First-principles data

DFT-r2SCAN predicts that the (110) surface of Ca2GeO4 (Pnma) (ending in GeO over 2 O and O, from the bulk band edges) has a surface IP of 6.67 eV.
DFT-r2SCAN predicts that the (011) facet of CuMgInTe3 (#20) has a surface IP of 5.12 eV.
DFT-HSE06 gives the (001) facet of ordered Mg0.125Zn0.875O (#8) (terminated by Zn2O2 over Zn2O2 and MgZnO2, from the bulk band edges) a surface IP of 7.06 eV.
DFT-HSE06 predicts that the (001) surface of CdZn3Se4 (Amm2) (ending in half a plane of Zn over Se, from the bulk band edges) has a surface IP of 5.93 eV.
r2SCAN+rVV10 gives the (010) surface of Sc2Te3 (Immm) (ending in Sc2Te3 over Sc2Te3, from the bulk band edges) a surface IP of 4.76 eV.
DFT (LDA) gives a 2D sheet of SnSe (in-plane εxx = εyy = +6%) an IP of 5.20 eV.
r2SCAN+rVV10 predicts that the (0001) facet of Bi2SeS2 (#166) (terminated by S over Bi, from the bulk band edges) has a surface IP of 6.33 eV.
DFT-r2SCAN gives the (101) surface of LuCu2O4 (I41/a) (ending in O over O and 3 Cu, from the bulk band edges) a surface IP of 6.82 eV.
DFT-r2SCAN predicts that the (100) facet of Y2ZnO4 (#12) has a surface IP of 6.63 eV.
DFT-PBEsol gives the (11-20) facet of MgPbSSe (#187) (6.0 Å thick film) a surface IP of 4.91 eV.
DFT-PBEsol predicts that the (11-20) surface of Cd4ZnSeTe4 (R3m) (4.5 Å film) has a surface IP of 5.45 eV.
DFT-r2SCAN predicts that the (110) facet of ordered Mg0.5Zn0.5SiAs2 (#82) (terminated by MgSiAs2 over As, from the bulk band edges) has a surface IP of 5.09 eV.
rMS-RPBEl gives the (001) facet of PdPS (#198) (11.6 Å thick film) a surface IP of 5.04 eV.
r2SCAN+rVV10 predicts that the (010) facet of Hg2ZnTe3 (#44) has a surface IP of 5.17 eV.
DFT-r2SCAN predicts that the (011) facet of Cs3MgInSn3 (#62) has a surface IP of 1.84 eV.
r2SCAN+rVV10 gives the (001) facet of Cs3AlAs2 (#14) (terminated by Cs over Cs and As, from the bulk band edges) a surface IP of 2.06 eV.
DFT-r2SCAN gives the (10-10) facet of Ga2Al4O9 (#165) (terminated by O over Al2O2, from the bulk band edges) a surface IP of 8.05 eV.
DFT-r2SCAN gives the (110) surface of NaSn2I5 (Cmcm) a surface IP of 5.86 eV.
MS0 gives the (101) surface of Rb4SSe (P4/mmm) (13.5 Å film) a surface IP of 3.03 eV.
DFT-r2SCAN gives the (10-11) facet of CaZn3(CO3)4 (#155) (terminated by 2 O over Zn, from the bulk band edges) a surface IP of 7.15 eV.
DFT-HSE06 gives the (010) facet of YTi2O5 (#59) (terminated by O over Ti, from the bulk band edges) a surface IP of 2.67 eV.
r2SCAN+rVV10 predicts that the (100) facet of Ruddlesden–Popper Ba3Hf2S7 (#139) (terminated by Ba3Hf2S7 over Ba3Hf2S7, from the bulk band edges) has a surface IP of 5.00 eV.
DFT-r2SCAN predicts that the (001) facet of Hf2Pd2InBi (#122) (terminated by 2 Pd over Hf2InBi, from the bulk band edges) has a surface IP of 4.17 eV.
DFT-r2SCAN gives the (10-10) surface of Ba3Hf2TiO9 (P-3m1) (ending in half a plane of O over BaTiO, from the bulk band edges) a surface IP of 6.07 eV.
DFT-HSE06 predicts that the (11-20) facet of InSnI3 (#148) (8.0 Å thick film) has a surface IP of 5.79 eV.
DFT-HSE06 gives the (111) facet of Cs2TaCl6 (#225) (terminated by Cs over 3 Cl, from the bulk band edges) a surface IP of 4.51 eV.
DFT-HSE06 predicts that the (001) facet of vlodavetsite (Ca2Al(SO4)2ClF2·4H2O) (terminated by 4 O over Ca, from the bulk band edges) has a surface IP of 7.84 eV.
DFT-r2SCAN gives the (110) facet of Bi3CuO6 (#10) (terminated by O over O and BiO, from the bulk band edges) a surface IP of 5.71 eV.
DFT-r2SCAN gives the (21-34) facet of Y6TeO12 (#148) (terminated by Y2O3 over Y2TeO6, from the bulk band edges) a surface IP of 5.65 eV.
r2SCAN+U gives the (100) facet of gamma-Ni2SiO4 (terminated by half a plane of Ni2O4 over Si, Ni2O4, Si, Ni2O4, Si, Ni2O4 and Si, from the bulk band edges) a surface IP of 7.42 eV.
r2SCAN+rVV10 predicts that the (11-20) facet of CsTaBr6 (#148) has a surface IP of 7.00 eV.
DFT-r2SCAN predicts that a 2D sheet of ordered In0.5Al0.5S0.75Se0.25 has an IP of 6.46 eV.